DFT results

At the DFT (r2SCAN) level, Cu₄Ga₂MgMn [P4/mmm, no. 123] shows a Bader partial charge averaged over Mg sites of 1.60 e, a Bader partial charge averaged over Mn sites of 0.67 e, a Bader partial charge averaged over Cu sites of -0.50 e and a Bader partial charge averaged over Ga sites of -0.15 e.
At the DFT (r2SCAN) level, AlC₂SeZr₄ [P6̄m2, no. 187] shows a Bader partial charge averaged over Zr sites of 1.67 e, a Bader partial charge averaged over Al sites of -0.95 e, a Bader partial charge averaged over C sites of -2.21 e and a Bader partial charge averaged over Se sites of -1.29 e.
At the DFT (r2SCAN) level, Ba₃O₆RhSr [R3̄c, no. 167] shows a Bader partial charge averaged over Ba sites of 1.53 e, a Bader partial charge averaged over Sr sites of 1.52 e, a Bader partial charge averaged over Rh sites of 1.46 e and a Bader partial charge averaged over O sites of -1.27 e.
According to DFT (r2SCAN), BaSr2SnO5 [Immm] has a Bader partial charge averaged over Ba sites of 1.57 e, a Bader partial charge averaged over Sr sites of 1.56 e, a Bader partial charge averaged over Sn sites of 2.51 e and a Bader partial charge averaged over O sites of -1.44 e.
At the DFT (r2SCAN) level, Cu₂Pd₆Pt [P4₂/mnm, no. 136] shows a Bader partial charge averaged over Pd sites of -0.06 e, a Bader partial charge averaged over Pt sites of -0.31 e and a Bader partial charge averaged over Cu sites of 0.33 e.
At the r2SCAN+rVV10 level, GeK₂RbSe₃ [C2/m, no. 12] shows a Bader partial charge averaged over Rb sites of 0.78 e, a Bader partial charge averaged over K sites of 0.81 e, a Bader partial charge averaged over Ge sites of 0.78 e and a Bader partial charge averaged over Se sites of -1.06 e.
According to DFT (r2SCAN), Ge₃SiSr₄ [Pmm2, no. 25] has a Bader partial charge averaged over Sr sites of 1.30 e, a Bader partial charge averaged over Ge sites of -1.32 e and a Bader partial charge averaged over Si sites of -1.25 e.
According to DFT (r2SCAN), CoNi3Pt [P21/m] has a Bader partial charge averaged over Co sites of 0.28 e, a Bader partial charge averaged over Ni sites of 0.10 e and a Bader partial charge averaged over Pt sites of -0.57 e.
At the DFT (r2SCAN) level, C₃Sc₄Si₃W₂ [C2/c, no. 15] shows a Bader partial charge averaged over Sc sites of 1.61 e, a Bader partial charge averaged over W sites of 1.02 e, a Bader partial charge averaged over Si sites of -0.95 e and a Bader partial charge averaged over C sites of -1.87 e.
According to DFT (r2SCAN), Au₂Cu₃Ga [Cmmm, no. 65] has a Bader partial charge averaged over Cu sites of 0.20 e, a Bader partial charge averaged over Au sites of -0.45 e and a Bader partial charge averaged over Ga sites of 0.31 e.
According to DFT (r2SCAN), BaCa₂Ge₂Zn₂ [R3̄m, no. 166] has a Bader partial charge averaged over Ba sites of 1.22 e, a Bader partial charge averaged over Ca sites of 1.24 e, a Bader partial charge averaged over Zn sites of -0.42 e and a Bader partial charge averaged over Ge sites of -1.43 e.
According to r2SCAN+rVV10, I₄LaRb [C2/c, no. 15] has a Bader partial charge averaged over Rb sites of 0.85 e, a Bader partial charge averaged over La sites of 1.89 e and a Bader partial charge averaged over I sites of -0.68 e.
At the DFT (r2SCAN) level, P₃Sc₂Ti [C2/m, no. 12] shows a Bader partial charge averaged over Sc sites of 1.67 e, a Bader partial charge averaged over Ti sites of 1.61 e and a Bader partial charge averaged over P sites of -1.65 e.
At the DFT (r2SCAN) level, CrNi₂Se₄ [P1̄, no. 2] shows a Bader partial charge averaged over Ni sites of 0.60 e, a Bader partial charge averaged over Cr sites of 1.21 e and a Bader partial charge averaged over Se sites of -0.60 e.
At the r2SCAN+rVV10 level, C₁₈H₁₈Eu₂N₂O₂₂ [P1̄, no. 2] shows a Bader partial charge averaged over N sites of -1.38 e, a Bader partial charge averaged over H sites of 0.47 e, a Bader partial charge averaged over Eu sites of 2.24 e, a Bader partial charge averaged over C sites of 0.97 e and a Bader partial charge averaged over O sites of -1.26 e.
According to DFT (r2SCAN), CuCoGeS4 [Imma] has a Bader partial charge averaged over Cu sites of 0.58 e, a Bader partial charge averaged over Co sites of 0.83 e, a Bader partial charge averaged over Ge sites of 1.41 e and a Bader partial charge averaged over S sites of -0.71 e.
At the DFT (r2SCAN) level, NiPd3Sn2 [Ibam] shows a Bader partial charge averaged over Ni sites of -0.14 e, a Bader partial charge averaged over Pd sites of -0.37 e and a Bader partial charge averaged over Sn sites of 0.63 e.
According to DFT (r2SCAN), Au₉Pd₃Sr [C2/m, no. 12] has a Bader partial charge averaged over Sr sites of 1.51 e, a Bader partial charge averaged over Pd sites of -0.02 e and a Bader partial charge averaged over Au sites of -0.16 e.
At the DFT (r2SCAN) level, AgIrSr₅ [C2/c, no. 15] shows a Bader partial charge averaged over Sr sites of 1.02 e, a Bader partial charge averaged over Ir sites of -2.99 e and a Bader partial charge averaged over Ag sites of -2.12 e.
According to DFT (r2SCAN), MnPt5Cu2 [I4/mmm] has a Bader partial charge averaged over Mn sites of 1.13 e, a Bader partial charge averaged over Pt sites of -0.38 e and a Bader partial charge averaged over Cu sites of 0.38 e.
According to DFT (r2SCAN), NiAuZn4 [C2/m] has a Bader partial charge averaged over Ni sites of -0.22 e, a Bader partial charge averaged over Au sites of -0.85 e and a Bader partial charge averaged over Zn sites of 0.27 e.
At the DFT (r2SCAN) level, BaMgAl [C2/m] shows a Bader partial charge averaged over Ba sites of 1.09 e, a Bader partial charge averaged over Mg sites of 0.36 e and a Bader partial charge averaged over Al sites of -1.45 e.
At the DFT (r2SCAN) level, GaRhV₂ [I4/mmm, no. 139] shows a Bader partial charge averaged over V sites of 0.54 e, a Bader partial charge averaged over Rh sites of -0.91 e and a Bader partial charge averaged over Ga sites of -0.17 e.
At the DFT (r2SCAN) level, Al₁₂Au₇Y₂ [P3̄, no. 147] shows a Bader partial charge averaged over Y sites of 1.79 e, a Bader partial charge averaged over Au sites of -3.43 e and a Bader partial charge averaged over Al sites of 1.70 e.